Calculated properties

We ran DFT (PBEsol) on V4MnAl (No. 123) and found that its conventional cell volume is 76.85 Å³ and its number of formula units Z is 1.